Calculations on the europium copper arsenide EuCuAs (No. 189) with SevenNet-0 (machine-learned potential) yield a conventional cell volume of 182.3 Å³ and a number of formula units Z of 3.
Calculations on the yttrium manganese silicide YMn4Si2 (No. 65) with r²SCAN yield a cell volume V of 191.5 Å³ and a number of formula units Z of 2.
Calculations on Ta2As (P-62m) with r²SCAN yield a volume of the conventional unit cell (Z = 3) of 150.2 Å³.
With WC, we obtain for Ni3PtPdGeSi3 (No. 6) a unit cell volume (Z = 1) of 116.8 Å³.
With PBEsol, we obtain for Ba2AuO2Br (R-3m) a volume of the unit cell (hexagonal axes, Z = 3) of 471.4 Å³.
Calculations on the titanium oxide Ti2O3 (No. 206) with vdW-DF-C09 yield a unit cell volume (Z = 16) of 842.4 Å³.
Calculations on zincblende MnSe (No. 216) with HSE06 yield a unit cell volume of 206.1 Å³ and a number of formula units Z of 4.
With HSE06, we obtain for BaAl4GeSi2 (P4/mmm) a conventional cell volume of 172.6 Å³ and a number of formula units Z of 1.
With r²SCAN+U, we obtain for Sr7W16AsO48 (P1) a volume of the conventional unit cell of 1033 Å³, a number of formula units Z of 1 and a volume per atom of 14.35 Å³.
With PBE, we obtain for ScGaN2 (C2/m) a conventional cell volume (24 atoms) of 258.3 Å³ and a volume per atom of 10.76 Å³.
With r²SCAN, we obtain for perovskite TiMnO3 a unit cell volume of 204.4 Å³ and a number of formula units Z of 4.
Calculations on BeB2C2 (No. 57) with r²SCAN yield a cell volume V (20 atoms) of 156.4 Å³.
Calculations on Li2Nd3Fe6 (Im-3m) with PBE yield a unit cell volume of 755.9 Å³ and a number of atoms in the cell of 44.
With r²SCAN, we obtain for ScPd (Cmcm) a unit-cell volume (Z = 4) of 148.6 Å³ and a volume per atom of 18.58 Å³.
With r²SCAN, we obtain for RuAs12O20 (No. 197) a unit-cell volume of 840.8 Å³ and a number of atoms in the cell of 66.
With r²SCAN, we obtain for the strontium chromium nitride SrCrN2 (No. 14) a conventional cell volume (Z = 4) of 237.6 Å³.
Calculations on ordered W0.75Mo0.25Te0.5Se1.5 (No. 160) with r²SCAN+rVV10 yield a unit cell volume (hexagonal axes, 36 atoms) of 796.0 Å³.
Calculations on rutile CrO2 (P42/mnm) with SevenNet-l3i5 (machine-learned potential) (remark: not the ground state) yield a cell volume of 60.08 Å³, a number of atoms in the cell of 6 and a volume per atom of 10.01 Å³.
Calculations on cubic Gd2O3 with LDA yield a cell volume (80 atoms) of 1198 Å³.
With HSE06, we obtain for the magnesium zinc oxide MgZnO2 (No. 33) a unit cell volume of 189.9 Å³, a number of formula units Z of 4 and a volume per atom of 11.87 Å³.
With r²SCAN+D3(BJ), we obtain for the platinum tin niobium sulfide PtSn2Nb2S10 (No. 8) a unit cell volume (Z = 2) of 653.0 Å³.
With r²SCAN, we obtain for VB (I41/amd) a unit cell volume (Z = 8) of 143.4 Å³ and a volume per atom of 8.960 Å³.
Calculations on SbS2 (No. 15) with optB88-vdW yield a cell volume V (24 atoms) of 586.3 Å³ and a volume per atom of 24.43 Å³.
With HSE06, we obtain for Ti6NbMo2Ni3 (Cmmm) a volume of the unit cell (24 atoms) of 355.1 Å³ and a volume per atom of 14.79 Å³.